MnIr2Ga4 (R-3m) was studied in DFT-r2SCAN, where its conventional cell volume (hexagonal axes, 21 atoms) equals 317.9 Å³. Within DFT-r2SCAN, Y4Ir2Ag (R-3m) is found to have a unit cell volume (hexagonal axes) of 491.0 Å³, a number of formula units Z of 3 and a volume per atom of 23.38 Å³. Within HSEsol, CdZn3Se4 (P-4m2) is found to have a conventional cell volume of 189.0 Å³, a number of formula units Z of 1 and a volume per atom of 23.62 Å³. Within LC-ωPBE, Sr2MnWO6 (P21/c) (remark: not the ground state) is found to have a cell volume V of 257.1 Å³ and a number of formula units Z of 2. Sr2CaZn2Ge2 (R-3m) was studied in r²SCAN+rVV10, where its volume of the unit cell (hexagonal axes) equals 581.9 Å³ and its number of atoms in the cell equals 21. Ag5Ge (C2/m) was studied in PET-MAD-S 1.6 (machine-learned potential), where its unit cell volume (Z = 2) equals 209.3 Å³ and its volume per atom equals 17.44 Å³. CuS (P42/mmc) was studied in DFT (LDA), where its unit cell volume (Z = 2) equals 68.30 Å³ and its volume per atom equals 17.08 Å³. VPdGe (P4/nmm) was studied in DFT-r2SCAN, where its unit cell volume equals 89.12 Å³ and its number of atoms in the cell equals 6. Within SCAN+rVV10, MgSe (Pmmn) is found to have a unit cell volume of 331.4 Å³ and a number of formula units Z of 6. KNa2LaI6 (R3) was studied in DFT-r2SCAN, where its unit-cell volume (hexagonal axes) equals 1309 Å³, its number of atoms in the cell equals 30 and its volume per atom equals 43.63 Å³. Li6UO6 (R-3m) was studied in BEEF-vdW, where its cell volume V (hexagonal axes, 39 atoms) equals 457.7 Å³ and its volume per atom equals 11.74 Å³. FeB-type LaSi (Pnma) was studied in DFT-PBE, where its unit cell volume (8 atoms) equals 205.2 Å³.